rhombohedral Na2TlRhCl6 [R3]; r2SCAN+rVV10; unit cell volume (hexagonal axes, Z = 3) 751.2 Å³
ZrTe3 [P-3m1]; r2SCAN+rVV10; volume of the unit cell (12 atoms) 387.2 Å³
Ba3MgS4 [I-43m]; PBE; unit cell volume (Z = 2) 439.2 Å³
trigonal BaMg2Sb2 [P-3m1]; r²SCAN; unit cell volume (5 atoms) 162.9 Å³; volume per atom 32.58 Å³
BaCu2Ge2O7 [Pnma]; r2SCAN+U; unit cell volume 667.7 Å³; number of formula units Z 4
trigonal Ga4Te3Se [P3m1]; PBE+D3(BJ); unit-cell volume 228.8 Å³; number of atoms in the cell 8; volume per atom 28.60 Å³
half-Heusler YNiBi; CHGNet 0.3.0+D3(BJ) (machine-learned potential); unit cell volume (Z = 4) 265.2 Å³
tetragonal Ti2Ru2CN [I-4m2]; LDA; unit-cell volume 134.6 Å³; number of formula units Z 2